## KNbSe2 (P6_3/mmc, #194)
r2SCAN+rVV10 results
unit cell volume (Z = 2): 180.7 Å³
volume per atom: 22.59 Å³

## FePd (R-3m, #166)
PBE results
volume of the conventional unit cell (hexagonal axes, 6 atoms): 83.47 Å³

## WReSSe3 (Pmn2_1, #31)
rVV10 results
unit cell volume (Z = 2): 244.1 Å³

## CoAgGaSb (Pmn2_1, #31)
MACE-MPA-0 (machine-learned potential) results
cell volume V (8 atoms): 142.9 Å³

## Bi7Pt10O24 (P1, #1)
r2SCAN results
unit-cell volume (Z = 1): 538.3 Å³

## HfPd (P4/nmm, #129)
SCAN results
cell volume V: 70.98 Å³
number of atoms in the cell: 4

## η-TiNi3
SevenNet-l3i5 (machine-learned potential) results
cell volume: 186.7 Å³
number of formula units Z: 4

## MgWN2 (P-6m2, #187)
r2SCAN results
conventional cell volume: 234.0 Å³
number of formula units Z: 6